DFT results

Crystal, Symmetry, Case, Method, Result
(100) monoclinic C40H26K2O8 surface, C2/c, terminated by half a layer of KH over O, r2SCAN+rVV10, theoretical forbidden gap width at the crystal surface 2.42 eV
trigonal RbIrIO6, P312, -, HSE06 hybrid DFT, max. abs. magnetic moment per Ir atom (within atomic spheres) 0.47 Bohr magnetons; max. abs. magnetic moment per O atom (within atomic spheres) 0.13 Bohr magnetons